- Y2ZnS (Cmcm): DFT (r2SCAN) density 5.11 g/cm³, energy above competing phases -5 meV/atom, cohesive energy 4.51 eV/atom, states at Fermi level 0.58 per eV per atom
- bismuth arsenide (R3m): r2SCAN+rVV10 density 8.46 g/cm³, energy above competing phases -46 meV/atom, cohesive energy 2.85 eV/atom, states at Fermi level 0.02 per eV per atom
- Ag3SbO4 (P-43n), +2% uniaxial strain along [110]: DFT (r2SCAN) density 6.844 g/cm³, mean distance to the nearest neighbour 2.059 Å, shortest distance from Sb to its first shell of neighbours 1.893 Å, longest distance from Sb to its first shell of neighbours 1.902 Å, mean transverse strain -0.866 %
- LaNi2Zn5 (Immm): DFT (r2SCAN) density 7.45 g/cm³, energy above competing phases 54 meV/atom, cohesive energy 2.86 eV/atom, states at Fermi level 0.52 per eV per atom
- Sr4Ca11VO16 (I4/mmm): r2SCAN0 density 3.99 g/cm³, energy above competing phases 58 meV/atom
- LiY3Te4 (I4/mmm): r2SCAN+rVV10 density 5.71 g/cm³, energy above competing phases 7 meV/atom, cohesive energy 4.64 eV/atom, states at Fermi level 0.38 per eV per atom
- LiCa4La6V6O26 (P-3): DFT (r2SCAN) density 4.67 g/cm³, energy above competing phases 80 meV/atom, cohesive energy 6.32 eV/atom, states at Fermi level 0.36 per eV per atom
- IGTO glass (In:Ga:Sn = 61:24:15): r2SCAN+rVV10 (remark: a learned potential made the glass) density 6.470 g/cm³, Young's modulus 113.432 GPa, mean coordination of the cations 5.446, mean bond length 2.089 Å, formation energy -1.835 eV/atom
- BaCu2SnTe4 (I222): r2SCAN+rVV10 density 5.71 g/cm³
- CsB4H (I4/mmm): r2SCAN+rVV10 density 3.68 g/cm³, energy above competing phases 68 meV/atom, cohesive energy 4.90 eV/atom
- As3Cl14Br (I4/m): hybrid DFT (HSE06) density 2.475 g/cm³, mean distance to the nearest neighbour 2.227 Å, lattice constant a 9.189 Å, lattice constant c 12.72 Å, mean distance from the As site to its first shell of neighbours 2.153 Å
- ZnPtF5 (C2/c): DFT (r2SCAN) density 5.97 g/cm³
- Zn3Ge2Te5 (R3m): r2SCAN+rVV10 density 5.86 g/cm³, energy above competing phases 25 meV/atom, cohesive energy 2.87 eV/atom
- TiWV2C4 (C2/m): DFT (r2SCAN) density 8.288 g/cm³, mean distance to the nearest neighbour 2.096 Å, lattice constant a 9.931 Å, lattice constant b 3.007 Å, lattice constant c 5.205 Å, β of the conventional cell 100.3 °
- Ti6TaAl5 (P2/m): DFT (r2SCAN) density 5.111 g/cm³, mean distance to the nearest neighbour 2.779 Å, lattice constant a 4.758 Å, lattice constant b 5.920 Å, lattice constant c 6.998 Å, β of the conventional cell 96.24 °
- Si42O5.8N52.2 glass: r2SCAN+rVV10 (remark: a learned potential made the glass) density 3.01 g/cm³